Calculated properties

Compound	Symmetry	Theory	Result	expt.
VMnCa₂O₆	P1̄	r2SCAN+U	maximum integrated spin magnetization within an atomic sphere 3.26 μB; ΔE (lowest non-altermagnetic order minus lowest altermagnetic order) -6.4 meV per magnetic atom	-
RhSr₂BaO₆	P2₁/c	r2SCAN	maximum integrated spin magnetization within an atomic sphere 1.30 μB; ΔE (lowest non-altermagnetic order minus lowest altermagnetic order) -4.3 meV per magnetic atom	-
Co₃Sc₂Si	P6₃/mmc	r2SCAN	maximum integrated spin magnetization within an atomic sphere 1.44 μB; ΔE (lowest non-altermagnetic order minus lowest altermagnetic order) -137 meV per magnetic atom	-
MnNaSb	P4/nmm	r2SCAN	maximum integrated spin magnetization within an atomic sphere 4.16 μB	ordered moment 4.08 μB (PbFCl type, for Mn, extrapolated to 0 K)
PtVGe	P2₁/m	r2SCAN	maximum integrated spin magnetization within an atomic sphere 1.46 μB	-
RuTiO₄	Cmmm	r2SCAN	maximum integrated spin magnetization within an atomic sphere 1.05 μB	-
Pu₂ZnBa₃O₉	P3̄m1	r2SCAN+U	maximum integrated spin magnetization within an atomic sphere 2.75 μB; mean spin-splitting energy over the uppermost 1 eV of the occupied bands 0.010 eV; average spin splitting in the lowest 1 eV of unoccupied states 0.002 eV; ΔE (lowest non-altermagnetic order minus lowest altermagnetic order) 1.4 meV per magnetic atom	-
CoScBC	P4/nmm	r2SCAN	maximum integrated spin magnetization within an atomic sphere 1.34 μB	-